Calculated properties

Within HSE06+BSE, the rubidium palladium hydride Rb2PdH4 (#139) is found to have a lowest bright exciton energy of 2.649 eV.